Formula & Symmetry & Case & Method & Remark & Result \\
\hline
paraelectric thiourea (CH4N2S) & - & - & DFT-LDA & - & electron effective mass m* 1.37 m₀ \\
Y1.75Gd0.25O3 & Ia-3 & random alloy & r²SCAN & - & average Y–O nearest-neighbor distance 2.29 Å; average Gd–O nearest-neighbor distance 2.32 Å \\
KAgC2 & P4/mmm & - & r²SCAN & - & zz component of the C electric-field-gradient tensor in its principal axis system -4.68 ×10²¹ V/m²; asymmetry parameter of the electric field gradient at C 0.00 \\
TaNb2Pd8 & C2/m & - & r²SCAN & - & formation enthalpy -0.4 eV/atom \\
SrSiP2 & I-42d & - & r²SCAN+SOC & - & σ_aa/τ at zero doping and T = 900 K 0.00044 ×10¹⁸ per Ω m s; σ_c/τ (undoped, 900 K) 0.00065 ×10¹⁸ per Ω m s \\
Sn3O4 & P21/c & oxygen-site nitrogen, crystallographic site 4e, x/a = 0.1, y/b = 0.2, z/c = 0.72 & r²SCAN+rVV10 with HSE06 band edges & further charges may be stable & trap level E_t − E_v (0/1-) 0.90 eV; trap depth E_c − E_t (0/1-) 1.59 eV \\
TiFeRuSi & F-43m & - & r²SCAN & - & powder SHG coefficient 48.4 pm/V; maximum SHG coefficient d for parallel pump and harmonic polarizations 66.1 pm/V; optical refractive index 5.113; Miller δ 0.003 pm/V \\
Mn2VAl & Fm-3m & neutral V vacancy, V-rich & r²SCAN & - & defect formation energy without geometry optimisation 2.62 eV; change in total magnetic moment 4.5 Bohr magnetons \\
CdZn3Se2Te2 & Cm & (010) surface, 8.4 Å film & r²SCAN & - & conduction band minimum below the vacuum level 3.6 eV \\
Cd4S2SeTe & P-4m2 & - & PET-OMAD-S (machine-learned potential) & - & formation enthalpy -0.5 eV/atom \\
La2FeNi3As4 & P-4m2 & - & r²SCAN & - & zz component of the La electric-field-gradient tensor in its principal axis system -0.64 ×10²¹ V/m²; asymmetry parameter of the electric field gradient at La 0.54; size of the La NMR quadrupolar coupling C_Q 3.19 MHz; highest La NQR frequency 0.663 MHz; zz component of the Fe electric-field-gradient tensor in its principal axis system 1.39 ×10²¹ V/m²; asymmetry parameter of the electric field gradient at Fe 0.00 \\
Fr3NaCd2F9 & P-3m1 & - & r²SCAN & - & density of states at the Fermi level 0.24 per eV per atom \\